Calculated properties

According to HSE, the Zn_Ga-Mg_Ga complex in cubic gallium arsenide (remark: Mg_Ga–Zn_Ga(-1) may not be converged) has a total spin moment for q = -1 of 1 μ_B.

According to r2SCAN+rVV10, C24H12B2N4O4 in P-1 has a C 2p PDOS per atom integrated over occupied states of 2.7, a centre of gravity of the occupied C 2p states with respect to the top of the valence band of -5.02 eV, a H 1s PDOS per atom integrated over occupied states of 0.7, a centre of gravity of the occupied H 1s states with respect to the top of the valence band of -5.74 eV, a B 2p PDOS per atom integrated over occupied states of 1.5 and a centre of gravity of the occupied B 2p states with respect to the top of the valence band of -4.72 eV.

According to HSE06 + SOC, electron carriers in lutetium oxide (Lu2O3) in R-3c, No. 167 has a max. power factor/τ (T = 300 K) of 2.6 ×10¹⁰ W/(m K² s), a max. power factor/τ (T = 600 K) of 7.1 ×10¹⁰ W/(m K² s) and a max. power factor/τ (T = 900 K) of 13 ×10¹⁰ W/(m K² s).

At the r2SCAN+rVV10 level, ZrInBi in I4/mmm, No. 139 shows a mean atoms-in-molecules (AIM) charge on Zr of 0.89 e, a mean atoms-in-molecules (AIM) charge on In of -0.16 e and a mean atoms-in-molecules (AIM) charge on Bi of -0.73 e.

At the GAM level, MgGa2 in I4/mmm shows an elastic Debye temperature θD of 279.1 K.

According to HSE, Au2AgIn in I4/mmm, No. 139 has a mean density of states in a window of roughly ±0.2 eV centred on EF of 0.235 states/eV per atom, an average electron speed at the Fermi level of 15.92 10⁵ m/s, a G_VRH of 17.74 GPa, a VRH Young's modulus of 50.44 GPa, an elastic tensor component C11 of 135.6 GPa and an elastic tensor component C12 of 77.63 GPa.

According to r2SCAN+rVV10, P21/m NbSe3(10-1) on P-3m1 La2O3(0001) has a d_min (film–substrate) of 2.63 Å and an interfacial dipole shift of -0.05 eV.

At the r²SCAN level, YScO2S in P2_1/m, No. 11 shows an electron density-of-states effective mass of 1.4 mₑ, an effective density of states in the conduction band at 300 K of 4.3e+19 cm⁻³, a gap to the next-higher conduction band of 0.00 eV, a valence-band hole effective mass of 1.1 mₑ, a density-of-states mass md* for holes of 2.0 mₑ and an effective valence band density of states (300 K) of 6.9e+19 cm⁻³.